- lead mercury sulfide PbHgS2 (No. 156): DFT (PBE) conventional cell volume 125.6 Å³, number of formula units Z 1
- lead zinc oxide PbZn2O4 (No. 227): r2SCAN meta-GGA cell volume V 681.0 Å³, number of formula units Z 8